Computed values

DFT (r2SCAN) run on orthorhombic ZrTiSn in Pnma, no. 62 finished: Ti local moment = 0.88 μB
r²SCAN+U+rVV10 run on orthorhombic CoMnO4 in Pmc21, no. 26 finished: density = 4.84 g/cm^3, E_hull (compound itself excluded from the hull) = 145 meV per atom
r²SCAN+rVV10 run on LaScO3(100) [Pnma]/WC(10-10) [P-6m2] (remark: this method missed its lab check) finished: out-of-plane high-frequency dielectric constant of the film = 4.65
DFT (r2SCAN) run on Ni2BeSi2 in P-3m1 finished: DOS at EF = 0.21 per eV per atom
DFT (r2SCAN) run on CaFe2AsP in I4mm finished: DOS at EF = 0.14 per eV per atom
PBEsol+DMFT run on rhombohedral Fe5Cu2Ni in R-3m, no. 166 finished: largest long-lived d-shell local moment in the paramagnetic state = 2.281 μB, largest instantaneous d-shell moment m_inst = 2.600 μB
r²SCAN+U shifted to the HSE06 gap run on monoclinic Li2Fe2NpO6 in C2/m, no. 12 finished: RI (589 nm, ⊥ bc plane) = 2.11, refractive index n in the crystallographic c direction at λ = 589 nm = 2.52, refractive index n along [010] at λ = 589 nm = 2.66
DFT (r2SCAN) run on TiAuSi2 in Cmcm finished: Ti-site Vzz = -2.61 ×10²¹ V/m², electric field gradient asymmetry η at the titanium nucleus = 0.42, absolute value of the nuclear quadrupole coupling constant of titanium = 15.6 MHz, Ti NQR frequency ν_NQR (highest line) = 3.29 MHz
DFT (r2SCAN) run on Sc3NbCo4 in I4/mmm finished: volume = 15.2 Å³ per atom
DFT (r2SCAN) run on Ti3Cu4Si4 in Immm finished: Cu-site Vzz = -1.68 ×10²¹ V/m², electric field gradient asymmetry η at the copper nucleus = 0.13, absolute value of the nuclear quadrupole coupling constant of copper = 8.92 MHz, Cu NQR frequency ν_NQR (highest line) = 4.47 MHz
HSE06+MBD-FI (on r²SCAN+rVV10's structures) run on TiTe5 in Cmcm, scheme: MBD-FI, parts: layers finished: exfoliation energy E_exf from HSE06 with the MBD-FI dispersion correction = 16.1 meV Å⁻²
DFT (LDA) run on Ge7Sn in P-43m finished: volume = 23.2 Å³ per atom
HSE06 + spin-orbit coupling run on tetragonal RbSn2Cl5 in I4/mcm, no. 140, free holes finished: Seebeck coefficient S at T = 600 K and doping concentration 1e+18 cm⁻³ = 730 μV K⁻¹, Seebeck coefficient S at T = 600 K and doping concentration 1e+19 cm⁻³ = 531 μV K⁻¹, Seebeck coefficient S at T = 600 K and doping concentration 1e+20 cm⁻³ = 333 μV K⁻¹, Seebeck coefficient S at T = 600 K and doping concentration 1e+21 cm⁻³ = 138 μV K⁻¹
r²SCAN+rVV10 run on Cu2Nb3Se6 in Cmc21 finished: volume = 19.7 Å³ per atom
r²SCAN+rVV10 run on NdMg2(100) [Fd-3m]/Y2BiO2(001) [I4/mmm] finished: work of interfacial separation = 2.19 J m-2, smallest cross-interface atomic separation = 2.89 Å, work function difference (NdMg2 minus Y2BiO2) = -1.87 eV
DFT (r2SCAN) run on trigonal Cs3SrZn2F9 in P-3m1, no. 164 finished: computed energy gap = 5.68 eV
DFT (r2SCAN) run on monoclinic YAl7N8 in Cm, no. 8 finished: electron Fröhlich coupling constant = 0.698, conduction-band polaron binding energy = 71 meV, polaron mass for electrons = 0.34 m₀, hole Fröhlich coupling constant = 3.10, mean LO phonon frequency ωLO = 102 meV
DFT (r2SCAN) run on monoclinic Sr2Pd6SiSb in C2/m, no. 12 finished: unscreened intraband plasma energy = 3.04 eV, lowest principal unscreened plasma frequency = 2.48 eV, energy of the lowest-lying plasmon = 10.00 eV, αs (opaque sample) = 47 %, visible light transmittance of a 10 nm film = 28 %, width of the hyperbolic region = 0.00 eV
r²SCAN+U run on trigonal Sr3Fe2MoO9 in P-3m1, no. 164 finished: convex hull distance ΔE_hull = 0.0 meV per atom, density = 5.54 g/cm^3
DFT (r2SCAN) run on trigonal Ga2SnF8 in P-3m1, no. 164 finished: electron occupation of the 5p subshell per tin atom = 0.6, tin 5p band centre (filled states only, valence band top at zero) = -4.78 eV, electron occupation of the 2p subshell per fluorine atom = 5.6, fluorine 2p band centre (filled states only, valence band top at zero) = -3.62 eV
r²SCAN+U run on monoclinic Ti2O3 in C2/c, no. 15 finished: density = 4.40 g/cm^3; vs experiment: Ti2O3 (R-3c): density = 4.574 g/cm³ (X-ray)
DFT (r2SCAN) run on monoclinic BaCaZn2O4 in P21/c, no. 14 finished: ΔHf = -2.28 eV per atom
DFT (r2SCAN) run on orthorhombic Nb4PtC2 in Cmcm, no. 63 finished: ΔHf = -0.64 eV per atom
r²SCAN+rVV10 run on trigonal Tl2Cd3Te4 (0001) in P-3m1, no. 164 finished: surface energy γ = 0.30 J m-2
r²SCAN+rVV10 run on monoclinic KTlAgBr5 in C2/c, no. 15 finished: electron occupation of the 3p subshell per potassium atom = 6.0, potassium 3p band centre (filled states only, valence band top at zero) = -13.32 eV, electron occupation of the 6s subshell per thallium atom = 1.2, thallium 6s band centre (filled states only, valence band top at zero) = -7.05 eV, electron occupation of the 6p subshell per thallium atom = 1.4, electron occupation of the 4d subshell per silver atom = 9.9
DFT (r2SCAN) run on cubic Bi4Ge3O12 (110) in I-43d, no. 220, O termination above half a layer of Bi, O and Ge finished: height of occupied surface states above the valence-band maximum (VBM) = 0.20 eV, unoccupied surface-state depth (Ec − Ess) = 0.74 eV, average surface stress (fxx + fyy)/2 (positive in tension) = 0.0 N/m
DFT (r2SCAN) run on cubic NiPtCuZn in F-43m, no. 216 (remark: metallic, and in good metals electrons carry most of the heat) finished: bulk modulus divided by modulus of rigidity = 3.67, longitudinal speed of sound = 4.57 km s⁻¹, shear sound velocity = 2.04 km s⁻¹, average sound speed v_avg = 2.31 km s⁻¹, ΘD = 295 K, minimum lattice thermal conductivity = 0.89 W m-1 K-1
DFT (r2SCAN) run on hexagonal Dy5Co19P12 in P-62m, no. 189 finished: B0 = 198 GPa
r²SCAN+rVV10 run on InSn2Sb3 in I4/mmm finished: B0 = 60 GPa
LDA (VWN) run on hexagonal TaCrP in P-62m, no. 189 finished: magnetic moment = 0.00 μB per atom
DFT (r2SCAN) run on orthorhombic Ho2HfS5 in Pnma, no. 62 finished: hole effective mass along the c axis = 0.54 m₀, b-axis hole effective mass = 0.81 m₀, mh* along a = 0.97 m₀
DFT (r2SCAN) run on tetragonal BaPdInSn2 in I4mm, no. 107 finished: B0 = 59 GPa